First-principles data

orthorhombic germanium disulphide [Fdd2, No. 43] | vdW-DF2 | volume of the unit cell: 2030 Å³ | number of formula units Z: 24 | volume per atom: 28.19 Å³
AlB5N3P3 [Amm2, No. 38] | r2SCAN+rVV10 | unit cell volume (24 atoms): 311.9 Å³ | volume per atom: 13.00 Å³
Y2Sc4In2PN [I4/mmm] | HISS | cell volume: 436.6 Å³ | number of atoms in the cell: 20
ordered ZrS1.5Se0.5 [Pmn21, No. 31] | HSE06+D3 | unit cell volume: 291.4 Å³ | number of atoms in the cell: 12